orthorhombic Ag2HgSiO4(111) (space group Fmm2), terminated by a half layer of Hg over O / DFT (r2SCAN) / average surface energy 0.58 J/m^2 / directionally averaged mean tensile surface stress f -1.7 N/m
L11 PtCu(0001), terminated by Pt over Cu and, on the other side, terminated by Cu over Pt / DFT (r2SCAN) / average surface energy 1.71 J/m^2 / directionally averaged mean tensile surface stress f 3.5 N/m
PdScTeO6 (space group P42nm), (001) surface, ending in PdO2 over TeO2 and, on the other side, ending in ScO2 over TeO2 / DFT (r2SCAN) / average surface energy 1.35 J/m^2
orthorhombic CaTiO3 (space group Pnma), (010) surface, ending in CaO over O and, on the other side, ending in O over Ti / DFT (r2SCAN) / average surface energy 1.28 J/m^2 / occupied surface-state level above the bulk VBM 1.05 eV / directionally averaged mean tensile surface stress f 0.5 N/m
Fe6Ge5 (space group C2/m), (001) surface, ending in Fe over 2 Ge and, on the other side, ending in 2 Ge over 2 Fe / DFT (r2SCAN) / average surface energy 1.29 J/m^2 / directionally averaged mean tensile surface stress f 1.1 N/m
hexagonal Zr6CoGa2(11-20) (space group P-62m), terminated by Zr over 2 Zr and, on the other side, terminated by 2 Zr over CoGa2 / DFT (r2SCAN) / average surface energy 1.68 J/m^2 / directionally averaged mean tensile surface stress f 1.1 N/m
hexagonal Ba3Ga2Al3(10-10) (space group P63/mmc), terminated by 2 Ba over 2 Al and, on the other side, terminated by 2 Al over Ba2Ga2Al / DFT (r2SCAN) / average surface energy 0.67 J/m^2 / directionally averaged mean tensile surface stress f 0.5 N/m
SrPt2Al2 (space group I4/mmm), (101) surface, ending in Sr over Al and, on the other side, ending in Al over Pt / DFT (r2SCAN) / average surface energy 1.27 J/m^2 / directionally averaged mean tensile surface stress f 1.0 N/m
silver hollandite (AgMn4O8), (100) surface plane, terminated by Ag over O and, on the other side, terminated by O over MnO / DFT (r2SCAN) / average surface energy 0.79 J/m^2 / directionally averaged mean tensile surface stress f 0.8 N/m
rhombohedral Ca2Pd3Al(01-12) (space group R-3m), terminated by Ca over 2 Pd and, on the other side, terminated by PdAl over Ca / DFT (r2SCAN) / average surface energy 1.11 J/m^2 / directionally averaged mean tensile surface stress f 1.5 N/m
hexagonal LaNiIn(11-21) (space group P-62m), terminated by a half layer of NiIn over 2 Ni and, on the other side, terminated by a half layer of NiIn over La / DFT (r2SCAN) / average surface energy 1.04 J/m^2 / directionally averaged mean tensile surface stress f 0.9 N/m
LaMo6Se4S4 (space group P1), (001) surface, ending in La over Se and MoS and, on the other side, ending in Se over MoSeS / DFT (r2SCAN) / average surface energy 0.74 J/m^2 / directionally averaged mean tensile surface stress f -0.4 N/m
MnCo3 (space group P-6m2), (10-10) surface, ending in MnCo over 2 Co and, on the other side, ending in 2 Co over MnCo / DFT (r2SCAN) / average surface energy 1.78 J/m^2 / directionally averaged mean tensile surface stress f -1.5 N/m
hexagonal TiTa2AlC2(0001) (space group P63/mmc), terminated by Al over Ta and, on the other side, terminated by Ta over C / DFT (r2SCAN) / average surface energy 2.62 J/m^2 / directionally averaged mean tensile surface stress f 1.2 N/m
Co4GaAl3 (space group Pmmm), (011) surface, ending in CoAl over CoAl and CoGa and, on the other side, ending in CoAl over CoGa / DFT (r2SCAN) / average surface energy 2.68 J/m^2 / directionally averaged mean tensile surface stress f 2.9 N/m
hexagonal CaZnSn(10-12) (space group P63mc), terminated by Zn over Sn and 2 Ca and, on the other side, terminated by Sn over Zn and 2 Ca / DFT (r2SCAN) / average surface energy 0.85 J/m^2 / directionally averaged mean tensile surface stress f 0.6 N/m
hexagonal barium titanium selenide (BaTiSe3) (space group P63/mmc), (10-11) surface plane, terminated by a half layer of Se over Ti and, on the other side, terminated by a half layer of Se over BaSe / r2SCAN+rVV10 / average surface energy 0.51 J/m^2 / directionally averaged mean tensile surface stress f 0.8 N/m
cubic Y4Ge3(110) (space group I-43d), terminated by Ge over YGe and, on the other side, terminated by YGe over 2 Y / DFT (r2SCAN) / average surface energy 1.45 J/m^2 / directionally averaged mean tensile surface stress f 0.3 N/m
tetragonal CaPdPtGe2(101) (space group P4/nmm), terminated by PdGe over PtGe and, on the other side, terminated by 2 Ca over PdGe / DFT (r2SCAN) / average surface energy 1.04 J/m^2 / directionally averaged mean tensile surface stress f 0.9 N/m
monoclinic SrLa3Cr4O12(11-1) (space group Cm), terminated by 1.5 O (out of 2 O) over 2 Cr, 2 O and La2O4 and, on the other side, terminated by 0.5 O (out of 2 O) over SrLa / DFT (r2SCAN) / average surface energy 1.75 J/m^2 / directionally averaged mean tensile surface stress f -1.0 N/m
tetragonal Sr2MgZn4Sn3(001) (space group P-4m2), terminated by Sr over Sn and, on the other side, terminated by Zn over MgSn / DFT (r2SCAN) / average surface energy 0.84 J/m^2 / directionally averaged mean tensile surface stress f -0.7 N/m
trigonal Ca9Ge3N2(10-11) (space group P-3m1), terminated by Ca6N2 over Ca3Ge3 and, on the other side, terminated by Ca3Ge3 over Ca6N2 / DFT (r2SCAN) / average surface energy 0.81 J/m^2 / directionally averaged mean tensile surface stress f -0.1 N/m
orthorhombic Ba2NiIrIn4(100) (space group Amm2), terminated by In over BaNi and, on the other side, terminated by In over BaIr / DFT (r2SCAN) / average surface energy 0.82 J/m^2 / directionally averaged mean tensile surface stress f 0.6 N/m
LaTa3O9 (space group C2/m), (001) surface, ending in La2O3 over 6 O and, on the other side, ending in 6 O over 3 Ta / DFT (r2SCAN) / average surface energy 1.26 J/m^2 / occupied surface-state level above the bulk VBM 1.68 eV / energy of the lowest unoccupied surface state below the CBM 0.28 eV / directionally averaged mean tensile surface stress f 3.3 N/m